Computed values

With r2SCAN, we obtain for LaHfGe3 (lanthanum hafnium germanide) (space group P63/mmc) an electric field gradient (EFG) V_zz at lanthanum nuclei of 3.57 ×10²¹ V/m², an asymmetry parameter of the electric field gradient at La of 0.00, a La quadrupolar coupling constant C_Q (absolute value) of 17.8 MHz, a highest zero-field quadrupole resonance frequency of the La nuclei of 3.81 MHz, an electric field gradient (EFG) V_zz at hafnium nuclei of -11.7 ×10²¹ V/m² and an asymmetry parameter of the electric field gradient at Hf of 0.00.
Calculations on La3MgAlTe7 (lanthanum magnesium aluminum telluride) (space group P63) with r²SCAN+rVV10 yield an electric field gradient (EFG) V_zz at lanthanum nuclei of -6.74 ×10²¹ V/m², an asymmetry parameter of the electric field gradient at La of 0.68, a La quadrupolar coupling constant C_Q (absolute value) of 33.6 MHz, a highest zero-field quadrupole resonance frequency of the La nuclei of 6.84 MHz, an electric field gradient (EFG) V_zz at magnesium nuclei of 0.061 ×10²¹ V/m² and an asymmetry parameter of the electric field gradient at Mg of 0.00.